DFT results

| Crystal | Space group | Method | Result |
|---|---|---|---|
| monoclinic MgV2O6(10-1)/monoclinic ZnV2O6(10-1) | - | r2SCAN+rVV10 with HSE06 band edges | hole barrier from the film into the substrate -0.536 eV; electron barrier from the substrate into the film -0.138 eV |
| Ca2Ga2O2Se3 | P-3m1 | r2SCAN+rVV10 | E_f -1.89 eV/atom |